Simulation summary

Formula; Symmetry; Theory; Remark; Result; lab value
sulvanite Cu3NbTe4; P-43m; r²SCAN+rVV10; -; "constant-volume heat capacity at 50 K 76.8 J/(mol K); constant-volume heat capacity at 100 K 142.4 J/(mol K); constant-volume heat capacity at 200 K 181.6 J/(mol K); constant-volume heat capacity at 298 K 191.2 J/(mol K); constant-volume heat capacity at 600 K 197.6 J/(mol K); constant-volume heat capacity at 1000 K 198.4 J/(mol K)"; -
Cu2MgY2; P4/mbm, no. 127; DFT (r2SCAN); -; "E_above_hull 0.0 meV atom⁻¹; E_coh 3.78 eV per atom; density of states at the Fermi level 1.07 per eV per atom; Sommerfeld constant without mass enhancement 12.60 mJ/(mol K²); crystal density 5.07 g/cm^3"; -
Al4Pt3NiCa2; P-4m2, no. 115; DFT (r2SCAN); -; "E_above_hull 45 meV atom⁻¹; E_coh 4.98 eV per atom; density of states at the Fermi level 0.49 per eV per atom; Sommerfeld constant without mass enhancement 11.7 mJ/(mol K²); crystal density 7.59 g/cm^3; ΔE_f with SOC -0.941 eV per atom"; -
Ga2PtIrCo2Mn2; P-4m2, no. 115; DFT (r2SCAN); -; "E_above_hull 0.0 meV atom⁻¹; E_coh 4.76 eV per atom; density of states at the Fermi level 0.33 per eV per atom; Sommerfeld constant without mass enhancement 6.24 mJ/(mol K²); crystal density 11.95 g/cm^3; ΔE_f with SOC -0.455 eV per atom"; -
Mg2Ag; I4/mmm; DFT (r2SCAN); -; "E_above_hull 11 meV atom⁻¹; E_coh 2.25 eV per atom; density of states at the Fermi level 0.25 per eV per atom; Sommerfeld constant without mass enhancement 1.80 mJ/(mol K²); crystal density 4.48 g/cm^3"; -
α-aluminum oxide (Al2O3); -; DFT (r2SCAN); -; "constant-volume heat capacity at 50 K 1.5 J/(mol K); constant-volume heat capacity at 100 K 13.0 J/(mol K); constant-volume heat capacity at 200 K 51.0 J/(mol K); constant-volume heat capacity at 298 K 78.5 J/(mol K); constant-volume heat capacity at 600 K 109.5 J/(mol K); constant-volume heat capacity at 1000 K 119.0 J/(mol K)"; heat capacity = 79.5 J/(mol K) (298 K, alundum)
HfCr2; Fd-3m; DFT (r2SCAN); -; "constant-volume heat capacity at 50 K 16.8 J/(mol K); constant-volume heat capacity at 100 K 44.1 J/(mol K); constant-volume heat capacity at 200 K 64.5 J/(mol K); constant-volume heat capacity at 298 K 69.9 J/(mol K); constant-volume heat capacity at 600 K 73.5 J/(mol K); constant-volume heat capacity at 1000 K 74.4 J/(mol K)"; -
ordered Hf0.8Zr0.2Ni; P4/mmm, no. 123; PBEsol+DMFT; -; Sommerfeld constant 4.680 mJ/(mol K²); -
GaRhNi2Sc4; R-3m, no. 166; DFT (r2SCAN); -; "E_above_hull 31 meV atom⁻¹; E_coh 4.87 eV per atom; density of states at the Fermi level 0.40 per eV per atom; Sommerfeld constant without mass enhancement 7.52 mJ/(mol K²); crystal density 5.84 g/cm^3"; -
a-Zr0.54Hf0.27Al0.19Ox; -; r²SCAN+rVV10; a learned potential made the glass; "vibrational entropy at 300 K 2.20 k_B per atom; zero-point energy per atom 71.6 meV atom⁻¹"; -
NiSc6P2; P-62m, no. 189; DFT (r2SCAN); -; "E_above_hull 38 meV atom⁻¹; E_coh 4.82 eV per atom; density of states at the Fermi level 0.60 per eV per atom; Sommerfeld constant without mass enhancement 12.60 mJ/(mol K²); crystal density 3.82 g/cm^3"; -
Pd4MnMo; P4/mmm, no. 123; DFT (r2SCAN); -; "E_above_hull 16 meV atom⁻¹; E_coh 4.46 eV per atom; density of states at the Fermi level 0.43 per eV per atom; Sommerfeld constant without mass enhancement 6.12 mJ/(mol K²); crystal density 10.78 g/cm^3"; -
Co4Hf3Mg; R-3m, no. 166; DFT (r2SCAN); -; "E_above_hull 16 meV atom⁻¹; E_coh 5.26 eV per atom; density of states at the Fermi level 0.34 per eV per atom; Sommerfeld constant without mass enhancement 6.40 mJ/(mol K²); crystal density 10.89 g/cm^3; ΔE_f with SOC -0.310 eV per atom"; -
AlAuCu4; C2/m, no. 12; DFT (r2SCAN); -; "E_above_hull 24 meV atom⁻¹; E_coh 3.90 eV per atom; density of states at the Fermi level 0.30 per eV per atom; Sommerfeld constant without mass enhancement 4.20 mJ/(mol K²); crystal density 10.19 g/cm^3; ΔE_f with SOC -0.149 eV per atom"; -
SnMgCa3; Cmcm, no. 63; DFT (r2SCAN); -; "E_above_hull 102 meV atom⁻¹; E_coh 2.64 eV per atom; density of states at the Fermi level 0.45 per eV per atom; Sommerfeld constant without mass enhancement 5.35 mJ/(mol K²); crystal density 2.87 g/cm^3; ΔE_f with SOC -0.397 eV per atom"; -
RhCu3Al6; Pnnm; DFT (r2SCAN); -; "E_above_hull 83 meV atom⁻¹; E_coh 4.23 eV per atom; density of states at the Fermi level 0.22 per eV per atom; Sommerfeld constant without mass enhancement 5.2 mJ/(mol K²); crystal density 5.15 g/cm^3"; -